Calculated properties

r2SCAN meta-GGA predicts that KZn4P3 (R-3m) has an in-plane (ab) hole effective mass of 0.36 mₑ and an effective hole mass along the crystallographic c axis of 3.0 mₑ.

r2SCAN meta-GGA predicts that RhCu2Sn4 (R-3m) has a number of 5p electrons per tin atom in filled states of 2.6 and a centre of gravity of the occupied Sn 5p states with respect to the Fermi energy of -3.51 eV.

r²SCAN+rVV10 gives Ag2In2SeS3 (C2) a vibrational free energy at 50 K of 28 meV atom⁻¹, a vibrational free energy at 100 K of 21 meV atom⁻¹, a vibrational free energy at 200 K of -4 meV atom⁻¹, a vibrational free energy at 298 K of -40 meV atom⁻¹, a vibrational free energy at 600 K of -193 meV atom⁻¹ and a vibrational free energy at 1000 K of -455 meV atom⁻¹.

r²SCAN+rVV10 gives BaPbSe2 (Pmm2) a convex hull distance ΔE_hull of 25 meV atom⁻¹, a cohesive energy (E_coh) of 4.19 eV atom⁻¹, a crystallographic density Dx of 6.33 g/cc and a DFT+SOC formation energy of -1.458 eV atom⁻¹.

DFT (PBEsol) gives Sc5SeS4 (Immm) a K0 of 106 GPa.

r²SCAN+rVV10 gives Tl2CuGeBr5 (Cmc21) an average net Bader charge per Tl atom of 0.69 e, an average net Bader charge per Cu atom of 0.52 e, an average net Bader charge per Ge atom of 1.01 e and an average net Bader charge per Br atom of -0.58 e.

r2SCAN meta-GGA gives SmPd2Ge2 (I4/mmm) a superconducting gap Δ neglecting 4f magnetic moments of 0.13 meV, a London penetration depth λL without 4f magnetic moments of 44 nm, a ξ (no 4f moments) of 730 nm, a renormalized Sommerfeld coefficient γ0(1 + λep) of 7.8 mJ/(K² mol of formula units), a sum of the spin-up and spin-down DOS at the Fermi energy of 0.44 per eV per atom and a ħω_p of 5.5 eV.

r2SCAN meta-GGA gives Ca4Ga2Si5 (P2/m) a Vzz(Ga) of 6.21 ×10²¹ V/m², an EFG asymmetry (Ga) of 0.68, an abs(CQ) for Ga of 25.7 MHz and a maximum gallium nuclear quadrupole resonance (NQR) frequency of 13.8 MHz.